{"compound": "W3ReS5Se3", "space_group": "P3m1, trigonal", "method": "PBE+D3(BJ)", "volume of the conventional unit cell (12 atoms) [Å³]": 219.6}
{"compound": "Na3Cl2Br", "space_group": "P-6m2", "method": "MACE-MPA-0 (machine-learned potential)", "volume of the conventional unit cell (6 atoms) [Å³]": 150.5, "volume per atom [Å³]": 25.09}
{"compound": "PbMg24Ni7O32", "space_group": "Pm-3m", "method": "r²SCAN+U", "volume of the conventional unit cell (64 atoms) [Å³]": 612.5, "volume per atom [Å³]": 9.570}
{"compound": "BaHfP2", "space_group": "P4/nmm, tetragonal", "method": "PET-OMat-S (machine-learned potential)", "volume of the conventional unit cell [Å³]": 228.5, "number of formula units Z": 2, "volume per atom [Å³]": 28.56}
{"compound": "breithauptite (NiSb)", "space_group": "P63/mmc", "method": "r²SCAN", "volume of the conventional unit cell [Å³]": 68.48, "number of formula units Z": 2}
{"compound": "Ni6TaGeSi", "space_group": "P-6, hexagonal", "method": "MACE-MPA-0 (machine-learned potential)", "volume of the conventional unit cell [Å³]": 107.9, "number of formula units Z": 1}
{"compound": "Sr7In3N2", "space_group": "Cmmm, orthorhombic", "method": "r²SCAN", "volume of the conventional unit cell [Å³]": 719.0, "number of atoms in the cell": 24}
{"compound": "BaSrRu2Rh4In8", "space_group": "P2/m", "method": "PBEsol", "volume of the conventional unit cell [Å³]": 342.9, "number of formula units Z": 1}
{"compound": "IrAgCuAl", "space_group": "F-43m, cubic", "method": "LDA", "volume of the conventional unit cell [Å³]": 216.2, "number of formula units Z": 4}
{"compound": "FeCuSi2", "space_group": "Pmn21, orthorhombic", "method": "PBEsol", "volume of the conventional unit cell [Å³]": 98.24, "number of atoms in the cell": 8}
{"compound": "TaMoS4", "space_group": "P-3m1, trigonal", "method": "optB88-vdW", "volume of the conventional unit cell (Z = 2) [Å³]": 227.1, "volume per atom [Å³]": 18.93}
{"compound": "CaIr5", "space_group": "P6/mmm, hexagonal", "method": "r²SCAN", "volume of the conventional unit cell [Å³]": 103.6, "number of formula units Z": 1, "volume per atom [Å³]": 17.27}
{"compound": "Cs4Au2PBi", "space_group": "Amm2, orthorhombic", "method": "HSEsol", "volume of the conventional unit cell (16 atoms) [Å³]": 612.1}
{"compound": "CuAl3O5", "space_group": "P21/m, monoclinic", "method": "r²SCAN", "volume of the conventional unit cell [Å³]": 349.2, "number of atoms in the cell": 36}
{"compound": "Ni3Ir", "space_group": "I4/mmm, tetragonal", "method": "r²SCAN", "volume of the conventional unit cell (8 atoms) [Å³]": 92.80, "volume per atom [Å³]": 11.60}
{"compound": "α-quartz SiO2", "space_group": "P3221", "method": "non-SCC DFTB (tight binding)", "volume of the conventional unit cell (9 atoms) [Å³]": 110.7, "volume per atom [Å³]": 12.30}
{"compound": "MgTi4N5", "space_group": "C2/m, monoclinic", "method": "r²SCAN", "volume of the conventional unit cell (Z = 2) [Å³]": 190.4, "volume per atom [Å³]": 9.520}
{"compound": "C15b HfNi5", "method": "rMS-RPBEl", "volume of the conventional unit cell [Å³]": 290.2, "number of atoms in the cell": 24}
{"compound": "Y2Pd3AgGe4", "space_group": "P-4m2", "method": "r²SCAN", "volume of the conventional unit cell (Z = 1) [Å³]": 186.5}
{"compound": "LaSCl", "space_group": "P4/nmm", "method": "PBEsol", "volume of the conventional unit cell (Z = 2) [Å³]": 137.1}
{"compound": "ZrTi2PdSi4", "space_group": "Pm", "method": "r²SCAN", "volume of the conventional unit cell (8 atoms) [Å³]": 124.6}
{"compound": "zincblende cadmium selenide", "method": "LDA", "volume of the conventional unit cell (8 atoms) [Å³]": 220.3}
{"compound": "Ag", "space_group": "Fm-3m", "method": "PBE", "volume of the conventional unit cell (4 atoms) [Å³]": 71.34}
{"compound": "ordered BiSeI0.5Br0.5", "space_group": "Pm, monoclinic", "method": "rVV10", "volume of the conventional unit cell (6 atoms) [Å³]": 205.8}
{"compound": "Sr3AgPtO6", "space_group": "R-3c, rhombohedral", "method": "r²SCAN", "volume of the conventional unit cell (hexagonal axes, Z = 6) [Å³]": 939.8}
{"compound": "La4ZnSn8", "space_group": "Pmm2", "method": "r²SCAN", "volume of the conventional unit cell (Z = 1) [Å³]": 374.8}
{"compound": "NaBeP", "space_group": "P4/nmm", "method": "r²SCANh", "volume of the conventional unit cell (Z = 2) [Å³]": 93.75}
{"compound": "Ag8In3", "space_group": "C2/m, monoclinic", "method": "PET-MAD-S 1.6 (machine-learned potential)", "volume of the conventional unit cell (Z = 2) [Å³]": 408.5, "volume per atom [Å³]": 18.57}
{"compound": "type-II clathrate Na3Si17", "method": "MS2", "volume of the conventional unit cell [Å³]": 3157, "number of formula units Z": 8}
{"compound": "Cs3Al2SbTe3", "space_group": "C2, monoclinic", "method": "HSE06+D3", "volume of the conventional unit cell (Z = 4) [Å³]": 1407}
{"compound": "ordered ZnSnSi0.5Ge0.5O5", "space_group": "C2, monoclinic", "method": "rigid-ion Morse (force field)", "volume of the conventional unit cell [Å³]": 406.2, "number of atoms in the cell": 32, "volume per atom [Å³]": 12.69}
{"compound": "Ba4Co3NiGa8", "space_group": "Cm, monoclinic", "method": "PBEsol", "volume of the conventional unit cell (32 atoms) [Å³]": 669.1}